r2SCAN predicts that SrPd2Sn in Pnma, #62 has a cell volume per atom of 23 A^3/atom.
HSE06 + SOC gives In0.6875Al0.3125As/In0.9375Al0.0625As0.1875P0.8125 on InP(001) a CBM of In0.9375Al0.0625As0.1875P0.8125 relative to In0.6875Al0.3125As of 0.0346 eV, a VBM of In0.6875Al0.3125As relative to In0.9375Al0.0625As0.1875P0.8125 of 0.268 eV, a calculated Eg(In0.6875Al0.3125As) of 1.00 eV and a calculated Eg(In0.9375Al0.0625As0.1875P0.8125) of 1.31 eV.
PBEsol gives Zr4RuCu in Cmmm, #65 a compression modulus of 136 GPa.
rev-vdW-DF2 predicts that ZrSnTe4 in Cmc21 (+0.75% uniaxial strain along [010]) has an energy relative to the unstrained structure of 0.114 meV/atom and an axial stress under uniaxial loading (tensile positive) of 0.168 GPa.
r2SCAN gives La2ScMg6 in P6/mmm, #191 an electric field gradient Vzz at La of 22.7 ×10²¹ V/m², a La quadrupolar asymmetry parameter ηQ of 0.00, a magnitude of CQ(La) of 113 MHz, a highest nuclear quadrupole resonance frequency of lanthanum of 24.2 MHz, an electric field gradient Vzz at Sc of -3.40 ×10²¹ V/m² and a Sc quadrupolar asymmetry parameter ηQ of 0.00.
r2SCAN predicts that LaBi5O9 in Cm has a calculated Eg of the non-polar reference phase of 1.65 eV.
r2SCAN+rVV10 predicts that GaGeSbSe in P3m1, #156 has an electron band mass of 0.18 m0.
r2SCAN predicts that EuLuSi4N7 in P63mc, #186 has an in-plane (ab) electron effective mass of 0.59 m0 and a conduction-band effective mass along c of 0.34 m0.